DFT results

Compound	Space group	Method	Remark	Result
CrIr2Ru4Ti	No. 65	PET-OMat-S (machine-learned potential)	-	unit cell volume (Z = 2) 223.2 Å³; volume per atom 13.95 Å³
O2Sn	No. 20	GGA-PBE	-	volume of the conventional unit cell 565.1 Å³; number of atoms in the cell 24; volume per atom 23.55 Å³
Hf2Se7TeTi2	No. 6	r²SCAN+D3(BJ)	-	volume of the unit cell (12 atoms) 292.0 Å³
Ga3InS2SeTe	No. 156	PBE+D3(BJ)	-	cell volume 202.7 Å³; number of formula units Z 1
BaCrO4	No. 141	HSE	-	conventional cell volume 424.8 Å³; number of atoms in the cell 24
AgPbSm	No. 186	PET-OMat-S (machine-learned potential)	-	unit cell volume 157.3 Å³; number of formula units Z 2
FeMnReTa4W	No. 25	r²SCAN	doubtful	cell volume (Z = 3) 371.0 Å³
Be2C2U	No. 164	r²SCAN	-	unit-cell volume (Z = 1) 51.55 Å³
INi2Si2Sm2	No. 139	r²SCAN	-	unit cell volume (Z = 2) 306.6 Å³; volume per atom 21.90 Å³
BiPS4	Ibca	vdW-DF2	-	cell volume V (96 atoms) 2587 Å³; volume per atom 26.95 Å³
ScNb2CN2	P-3m1	r²SCAN	-	unit-cell volume 66.60 Å³; number of formula units Z 1; volume per atom 11.10 Å³
Heusler Ni2VSn	Fm-3m	GGA-PBEsol	-	unit cell volume (Z = 4) 213.0 Å³; volume per atom 13.31 Å³
InPdPtSc	No. 216	HSE	-	cell volume V 280.0 Å³; number of atoms in the cell 16; volume per atom 17.50 Å³
As4BeGeMnSi	No. 82	GGA-PBEsol	-	unit cell volume 332.0 Å³; number of atoms in the cell 16
Mo2S5Se3Sn2	No. 8	HSE06+D3	-	unit-cell volume 531.3 Å³; number of formula units Z 2
Bi4PdRh	No. 10	HSE	-	conventional cell volume 146.0 Å³; number of atoms in the cell 6; volume per atom 24.34 Å³
Cd4Cl12K3Rb	No. 229	GGA-PBE	-	cell volume V (40 atoms) 1156 Å³
Pd2PtV	No. 123	LDA	-	volume of the conventional unit cell (Z = 1) 55.75 Å³
WP	P-6m2	PET-OMAD-S (machine-learned potential)	-	volume of the conventional unit cell 28.49 Å³; number of formula units Z 1; volume per atom 14.24 Å³
Cd2HgSeTe3Zn	No. 25	PET-OMat-S (machine-learned potential)	-	unit cell volume 265.0 Å³; number of formula units Z 1
GaIrPtS2Si	No. 4	HSE	-	volume of the unit cell 197.8 Å³; number of atoms in the cell 12; volume per atom 16.48 Å³
Ba2BiPt4Sb3	No. 115	r²SCAN+rVV10	-	unit-cell volume 244.3 Å³; number of atoms in the cell 10
GeO4Si	No. 109	r²SCAN	-	conventional cell volume 205.5 Å³; number of atoms in the cell 24; volume per atom 8.563 Å³
GeO6SnZn2	No. 146	GGA-PBEsol	-	volume of the conventional unit cell (hexagonal axes) 312.1 Å³; number of formula units Z 3
RbAu	Pm-3m	r²SCAN+rVV10	-	unit cell volume 65.36 Å³; number of formula units Z 1; volume per atom 32.68 Å³
HgCrIO6	P312	r²SCAN	-	unit cell volume 113.0 Å³; number of atoms in the cell 9
Sc4InSnC2	P-6m2	GGA-PBEsol	-	unit cell volume 143.2 Å³; number of formula units Z 1
F6FeV	No. 148	PET-OMat-S (machine-learned potential)	-	unit cell volume (hexagonal axes, 24 atoms) 329.2 Å³
AlFe3Mn4	No. 71	r²SCAN	doubtful: it relaxed to a cell whose proportions differ from the given one's by over 8%	conventional cell volume 216.6 Å³; number of atoms in the cell 16
Mg5STe4	No. 82	r²SCAN+rVV10	-	volume of the unit cell 617.0 Å³; number of formula units Z 2
AgAl2LiSe4	No. 121	PET-OMAD-S (machine-learned potential)	-	volume of the conventional unit cell (Z = 2) 372.4 Å³; volume per atom 23.28 Å³
PdAg2Sn4	R-3m	GGA-PBEsol	-	cell volume V (hexagonal axes, 21 atoms) 474.1 Å³